First-principles data

| crystal | space group | theory | result |
|---|---|---|---|
| Ta5Nb3 | P4/mmm, tetragonal | r2SCAN | cell volume V 144.3 Å³; number of formula units Z 1 |
| Y2ScIrGa3SnGe | Pm, monoclinic | PET-MAD-S 1.6 (machine-learned potential) | volume of the conventional unit cell 179.0 Å³; number of atoms in the cell 9; volume per atom 19.89 Å³ |